Calculated properties

According to r2SCAN + spin-orbit coupling, hole transport in ScAl2F9 (space group P-3m1) has a maximum power factor per unit relaxation time (PF/τ) at 300 K of 37 ×10¹⁰ W/(m K² s), a maximum power factor per unit relaxation time (PF/τ) at 600 K of 50 ×10¹⁰ W/(m K² s) and a maximum power factor per unit relaxation time (PF/τ) at 900 K of 56 ×10¹⁰ W/(m K² s). At the HSE06 + spin-orbit coupling level, hole transport in BiSiSe3 (space group R-3) shows a maximum power factor per unit relaxation time (PF/τ) at 300 K of 3.2 ×10¹⁰ W/(m K² s), a maximum power factor per unit relaxation time (PF/τ) at 600 K of 11 ×10¹⁰ W/(m K² s) and a maximum power factor per unit relaxation time (PF/τ) at 900 K of 22 ×10¹⁰ W/(m K² s). At the r2SCAN + spin-orbit coupling level, n-type carriers in CsNbN2 (space group Fd-3m) shows a maximum S²σ/τ at 600 K for abs(S) ≥ 100 μV/K of 16 ×10¹⁰ W/(m K² s). At the HSE06 + spin-orbit coupling level, hole transport in CsYZnSe3 (space group Cmcm) shows a maximum power factor per unit relaxation time (PF/τ) at 300 K of 5.4 ×10¹⁰ W/(m K² s), a maximum power factor per unit relaxation time (PF/τ) at 600 K of 13 ×10¹⁰ W/(m K² s) and a maximum power factor per unit relaxation time (PF/τ) at 900 K of 20 ×10¹⁰ W/(m K² s).